DFT results

Crystal; Space group; Case; Functional; Result
CaIr2SiGe; I4mm; +1% biaxial strain in the (100) plane; DFT-PBEsol; lowest optical phonon frequency at Γ (imaginary shown as negative) 120.9 1/cm
CdMgSe7Zn5; R3m, #160; -; DFT-r2SCAN; lowest optical phonon frequency at Γ (imaginary shown as negative) 24.11 1/cm
copper(II) oxide; P4_2/mmc, #131; +3% biaxial strain in the (100) plane; PET-MAD-S 1.6 (machine-learned potential); lowest optical phonon frequency at Γ (imaginary shown as negative) 168.2 1/cm
SrSnS2; P4/mmm; on the lattice of CaSnS2; DFT-HSE06; lowest optical phonon frequency at Γ (imaginary shown as negative) -115.5 1/cm
Co3RuGeSi3; R3; -; DFT-PBEsol; lowest optical phonon frequency at Γ (imaginary shown as negative) 151.2 1/cm
MoO6W; R3m, #160; +1% uniaxial strain along [0001]; DFT-HSE06; lowest optical phonon frequency at Γ (imaginary shown as negative) 28.97 1/cm
PS2SeTeTl; P1, #1; -; DFT-r2SCAN; lowest optical phonon frequency at Γ (imaginary shown as negative) 45.86 1/cm
BaBi2Ca2; P-3m1, #164; -; DFT-PBEsol; lowest optical phonon frequency at Γ (imaginary shown as negative) 53.82 1/cm
cesium cyanide; Pmmn, #59; -; DFT (LDA); "lowest optical phonon frequency at Γ (imaginary shown as negative) -29.68 1/cm; relative permittivity ε_r (electronic contribution, averaged over directions) 2.306; long-wavelength index of refraction (isotropic average) 1.519"
HfPd2Sn; Fm-3m, #225; on the lattice of LiPd2Sn; DFT-PBEsol; lowest optical phonon frequency at Γ (imaginary shown as negative) 137.4 1/cm
C2GeSi7; R3m, #160; at 2 GPa; MACE-MPA-0 (machine-learned potential); lowest optical phonon frequency at Γ (imaginary shown as negative) 66.39 1/cm
AgAl3Co2; P4/mmm, #123; -; PET-OMat-S (machine-learned potential); lowest optical phonon frequency at Γ (imaginary shown as negative) 70.72 1/cm
AlCNi2Ru; P4/mmm, #123; -; DFT-PBEsol; lowest optical phonon frequency at Γ (imaginary shown as negative) 114.9 1/cm
AgCa2IO6; R3, #146; -; MACE-MPA-0+D3(BJ) (machine-learned potential); lowest optical phonon frequency at Γ (imaginary shown as negative) 47.99 1/cm
InAlBP3; Cm; -; DFT-r2SCAN; "lowest optical phonon frequency at Γ (imaginary shown as negative) 99.20 1/cm; average κ_L at 300 K 26.66 W m⁻¹ K⁻¹; average lattice thermal conductivity of the isotopically pure crystal at 300 K 26.81 W m⁻¹ K⁻¹"
InNTi3; Pm-3m, #221; +3% uniaxial strain along [001]; DFT-PBEsol; lowest optical phonon frequency at Γ (imaginary shown as negative) 166.1 1/cm
GaPt5; Cmmm, #65; -; HSE12s; lowest optical phonon frequency at Γ (imaginary shown as negative) 87.08 1/cm
Ga3InSe2Te2; R3m, #160; +1% biaxial strain in the (0001) plane, other dimensions held; HSE06+D3(BJ); lowest optical phonon frequency at Γ (imaginary shown as negative) 22.76 1/cm
O8Pt3; R-3, #148; -; DFT-PBEsol; lowest optical phonon frequency at Γ (imaginary shown as negative) 155.9 1/cm
InGa4Sb5; R3m; -1.2% biaxial strain in the (0001) plane; DFT-r2SCAN; lowest optical phonon frequency at Γ (imaginary shown as negative) 29.89 1/cm
Sr3In4O9; R3; -; SevenNet-0 (machine-learned potential); lowest optical phonon frequency at Γ (imaginary shown as negative) 76.81 1/cm
zinc-blende GeSi; F-43m, #216; +0.75% uniaxial strain along [110]; Tersoff (force field); lowest optical phonon frequency at Γ (imaginary shown as negative) 440.9 1/cm
AgPt5Ta2; P4/mmm, #123; -; DFT-PBEsol; "lowest optical phonon frequency at Γ (imaginary shown as negative) 87.65 1/cm; ρ_ab (phonon-limited, 300 K) 17.55 μΩ·cm; phonon contribution to the c-axis resistivity at 300 K 16.92 μΩ·cm; λ_e-ph 0.213; electron mean free path λ (300 K) 11.38 nm"
R-niobia; -; -3% uniaxial strain along [001]; PET-OMat-S (machine-learned potential); lowest optical phonon frequency at Γ (imaginary shown as negative) 74.83 1/cm